GGA-PBEsol run on Pb2SnNb3O9 in P4/mmm finished: cell volume V = 196.9 Å³, number of formula units Z = 1
rev-vdW-DF2 run on Si2GeO6 in C2 finished: cell volume V = 229.3 Å³, number of formula units Z = 2
r²SCAN+U run on BaSrCo2O5 in P4/mmm finished: cell volume V = 118.7 Å³, number of atoms in the cell = 9, volume per atom = 13.19 Å³
GGA-PBEsol run on CsBeF3 in P212121 finished: cell volume V = 369.9 Å³, number of formula units Z = 4
GGA-PBEsol run on LiAuSe in P63/mmc finished: cell volume V = 116.7 Å³, number of atoms in the cell = 6
r²SCAN run on gamma-Ga in Cmcm finished: cell volume V = 729.6 Å³, number of atoms in the cell = 40, volume per atom = 18.24 Å³
r²SCAN run on Mn2AlHfSiN5 in P21 finished: cell volume V (Z = 2) = 236.2 Å³
PET-OMat-S (machine-learned potential) run on Pd6Ge2As in P-62m finished: cell volume V = 139.6 Å³, number of atoms in the cell = 9